Computed values

PBE gives trigonal SrAs2O6 (space group P-31m) a unit-cell volume (Z = 1) of 117.9 Å³.

rVV10 gives trigonal GeBi3InTe7 (space group P3m1) a unit cell volume of 408.8 Å³ and a number of formula units Z of 1.

PET-OMAD-S (machine-learned potential) predicts that monoclinic CdSnAsSb (space group Cm) has a unit cell volume (8 atoms) of 247.6 Å³.

r2SCAN+D3(BJ)-ATM predicts that AuCuIn2Te4 (space group I-42m) has a unit cell volume (Z = 2) of 501.5 Å³.

SevenNet-l3i5 (machine-learned potential) predicts that tetragonal MgAg2SnTe4 (space group I-42m) has a unit cell volume (16 atoms) of 552.0 Å³ and a volume per atom of 34.50 Å³.

HISS gives trigonal Mg2Hg2SSe3 (space group P3m1) a conventional cell volume of 212.9 Å³, a number of atoms in the cell of 8 and a volume per atom of 26.61 Å³.

PBE gives ZrSiC2 (space group P3m1) a cell volume V of 53.82 Å³ and a number of formula units Z of 1.

HSE06 gives TaFeRh2 (space group P4/mmm) (remark: doubtful) a cell volume of 57.27 Å³ and a number of atoms in the cell of 4.

r2SCAN gives tetragonal Au4InSnSb2 (space group I4/mmm) a unit-cell volume (Z = 2) of 369.2 Å³ and a volume per atom of 23.08 Å³.

r2SCAN gives orthorhombic BeHg4Se3Te2 (space group Imm2) a conventional cell volume (Z = 2) of 582.5 Å³.

PBE gives Ba2SrTi3O9 (space group Pmm2) a unit-cell volume of 194.9 Å³, a number of formula units Z of 1 and a volume per atom of 13.00 Å³.

r2SCAN+rVV10 gives CrZn3P4 (space group P1) a unit cell volume of 1298 Å³ and a number of atoms in the cell of 80.

PET-OMat-S (machine-learned potential) gives orthorhombic HfSc2Mn3Ge3 (space group Amm2) a cell volume V (Z = 2) of 292.6 Å³.

PBE predicts that tetragonal SrPbTi2O6 (space group P4/mmm) has a volume of the conventional unit cell of 123.4 Å³ and a number of formula units Z of 1.

r2SCAN predicts that orthorhombic Sc3CoSn2 (space group Pnma) has a volume of the conventional unit cell (24 atoms) of 506.6 Å³.

PBEsol predicts that orthorhombic AlB3AsSb3 (space group Pmm2) has a conventional cell volume of 153.2 Å³, a number of atoms in the cell of 8 and a volume per atom of 19.15 Å³.